DFT results

orthorhombic EuMnSbF in Pmmn, at 1.5 GPa by GGA-PBEsol → longest distance from F to its first shell of neighbours 2.477 Å, change in volume -2.454 %
rhombohedral RbBe2UCl8 in R-3 by r2SCAN+U → band centre from the valence band top (filled shells, Cl 3p) -3.73 eV
trigonal BiTiSbO6 in P-31c, at 600 K by r²SCAN → isochoric heat capacity 2.94 MJ/(m³ K)
2H-tungsten diselenide, interstitial Ni atom (Ni(i)) by HSE (remark: further charges may be stable) → transition level above valence band (+1/0) 0.56 eV, transition level below conduction band (+1/0) 0.96 eV
monoclinic sodium iridate in C2/m by vdW-DF3-opt2 → net moment 0.17 μB/atom
WSi2(110)/Si(111) contact with In dopant atoms on interfacial Si sites, 1.95×10¹⁴ per cm² by HSE (remark: the contact is strongly strained; an idealized interface; the same calculation in r2SCAN failed its lab check) → energy relative to the main interface site (in place of Si, in the interior of Si) 1.10 eV, energy relative to the main interface site (in place of Si, in the third atomic layer of Si) 0.83 eV, energy relative to the main interface site (in place of Si, in the second atomic layer of Si) 0.00 eV, energy relative to the main interface site (in place of Si, in the interior of WSi2) 2.43 eV
W2Mo2S2Te5Se in Cm, +3% biaxial strain in the (001) plane by rev-vdW-DF2 → hole mass (harmonic mean over directions) 1.320 m_e, energy relative to the unstrained cell 21.04 meV/atom, mean in-plane stress, positive in tension 4.680 GPa
orthorhombic WCoNi6 in Fmmm by r²SCAN → density of states within about 0.2 eV of the Fermi level 0.882 states/eV per atom, spin polarisation near the Fermi level -32.43 %, largest spin moment on one atom 1.814 μB
orthorhombic MnCo2Al2Ga2 in Fmm2 by TASK → density of states within about 0.4 eV of the Fermi level 0.478 states/eV per atom, spin polarisation near the Fermi level 9.18 %, largest spin moment on one atom 3.375 μB
orthorhombic chromium oxybromide in Pmmn by r2SCAN+U+rVV10 (remark: without LO-TO splitting) → top optical phonon 622 cm-1
monoclinic BiCo2BP2O10 in P21/m by HSE → electronic permittivity 3.41, refractive index 1.85, birefringence 0.052, reflectance below the gap 0.088, electronic polarisability 18.6 Å³ per formula unit
trigonal SrGaGeH in P3m1 by HSE06 with spin–orbit coupling → undoped Seebeck coefficient (600 K) -189 μV/K, undoped Seebeck coefficient (900 K) -171 μV/K
rhombohedral KNpS2 in R-3m by r2SCAN+rVV10 → effective density of valence states at 300 K 6.3e+19 per cm³, distance to the next valence band of its spin 0.16 eV, distance to the valence top of the other spin 2.33 eV
tetragonal Ti4FeCo3 in P4/mmm by r²SCAN → elastic constant (C11) 273 GPa, elastic constant (C12) 97.7 GPa, elastic constant (C13) 90.2 GPa, elastic constant (C33) 280 GPa, elastic constant (C44) 86.7 GPa, elastic constant (C66) 95.3 GPa
KTlO2 in R-3m by r²SCAN → shear modulus 32.8 GPa, Young's modulus 87.2 GPa, Poisson ratio 0.33, density 7.28 g/cm³, hydrostatic bulk modulus 84.7 GPa, universal anisotropy index 0.36
ZrNi2Si2 contact to α-Ga2O3 (0001) by r2SCAN with HSE06 band edges (remark: this method failed its lab check) → electron barrier 0.29 eV, hole barrier 4.34 eV
rhombohedral BaSr(SeO3)2 in R-3 by r²SCAN → volume 18.0 Å³/atom
La2Ni3PdSi4 in P-4m2 by r²SCAN → interband ε2 (3 eV) 11, interband ε2 (5 eV) 9.9
orthorhombic CuSbS in Pmn21 by r²SCAN → states at the Fermi level 0.35 per eV per atom
cubic MgHfIrAl in F-43m by r²SCAN → mean longitudinal polar phonon 27 meV
defect chalcopyrite zinc thiogallate in I-4, Zn vacancy (V(Zn)) by r2SCAN with HSE06 band edges (remark: further charges may be stable) → unpaired electrons (charge -2) 0.00
ThSb2 in P4/nmm by r2SCAN+rVV10 → shear modulus 34.5 GPa, Young's modulus 90.6 GPa, Poisson ratio 0.31, density 8.93 g/cm³, hydrostatic bulk modulus 79.6 GPa, universal anisotropy index 1.0
breyite (calcium metasilicate), Ca vacancy (V(Ca)), site 2i at 0.41 0.77 0.35 by r2SCAN with HSE06 band edges → emission width at 300 K (electron capture at charge -1) 0.82 eV
monoclinic BaYO(BO3) in P21/c by HSE → calculated band gap 6.22 eV